HSE06 hybrid DFT predicts that Fe₂CoPd₂Ni (space group P4mm, tetragonal) has a unit-cell volume (Z = 1) of 79.86 Å³.

r²SCAN+rVV10 predicts that TlSe (space group Fm-3m) has a unit cell volume of 212.7 Å³, a number of formula units Z of 4 and a volume per atom of 26.59 Å³.

r2SCAN meta-GGA gives BaBiSbSe₂ (space group P3m1, trigonal) a unit cell volume (15 atoms) of 497.2 Å³ and a volume per atom of 33.15 Å³.

SevenNet-l3i5 (machine-learned potential) predicts that In₂GeSiO₇ (space group Cm, monoclinic) has a volume of the conventional unit cell (Z = 2) of 284.0 Å³ and a volume per atom of 12.91 Å³.

HSE06+D3 gives BiNS2Cl6 (space group Immm) a cell volume V of 562.4 Å³ and a number of formula units Z of 2.

r2SCAN meta-GGA gives Ta₃InC (space group Cmcm, orthorhombic) a cell volume V (20 atoms) of 320.8 Å³.

PET-OMat-S (machine-learned potential) predicts that Hf₃SbN (space group Pm3̄m, cubic) has a volume of the unit cell of 89.21 Å³, a number of atoms in the cell of 5 and a volume per atom of 17.84 Å³.

DFT (PBE) predicts that Sm₃Y₃V₃Fe₂₀ (space group R3m, rhombohedral) has a unit cell volume (hexagonal axes, 87 atoms) of 1319 Å³.